First-principles data

Crystal; Theory; Unrelaxed work of separation [J/m²]; Spacing [Å]; Work function of the contact [eV]
single-layer WSSe (S side down) on a Mg(10-10) electrode; r2SCAN+rVV10; 0.563; 2.538; 3.718